First-principles data

Q: What does PBE+U give for Cs2RbFe2F7 (space group I4/mmm, no. 139)?
A: The net magnetic moment is 0.00 μB per formula unit.

Task: estimate the r²SCAN+rVV10 result for CePuAs2 (space group P4/mmm, no. 123).
Answer: net magnetic moment 0.00 μB per formula unit

Q: What does DFT (r2SCAN) give for Ni4PtSn (space group P6/mmm, no. 191)?
A: The net magnetic moment is 2.12 μB per formula unit.

Q: What does DFT (r2SCAN) give for Sr5(AsO4)3(O2) (space group P63/m, no. 176)?
A: The net magnetic moment is 1.00 μB per formula unit.

Q: What does PBE+U give for GdFe5Ge7 (space group Imm2, no. 44)?
A: The net magnetic moment is 0.38 μB per formula unit.

Task: estimate the DFT (r2SCAN) result for Cs2NSe6 (space group P-1, no. 2).
Answer: net magnetic moment 0.00 μB per formula unit

Q: What does r²SCAN+rVV10 give for Cs4AgCdSnSb (space group Cm, no. 8)?
A: The net magnetic moment is 0.00 μB per formula unit.

Task: estimate the DFT (LDA) result for Ca2FeO3 (space group Immm, no. 71) (remark: another spin order may be lower).
Answer: net magnetic moment 2.28 μB per formula unit

Q: What does r²SCAN+U give for AgCu2TeO6 (space group C2/c, no. 15)?
A: The net magnetic moment is 0.00 μB per formula unit.

Task: estimate the r²SCAN+U result for LiPbNpCl6 (space group P-31c, no. 163).
Answer: net magnetic moment 4.00 μB per formula unit

Task: estimate the optPBE-vdW result for CoPd4Ni8 (space group C2/m, no. 12) (remark: another spin order may be lower).
Answer: net magnetic moment 8.21 μB per formula unit

Q: What does DFT (r2SCAN) give for Sc2FeRhGa4 (space group Amm2, no. 38)?
A: The net magnetic moment is 0.00 μB per formula unit.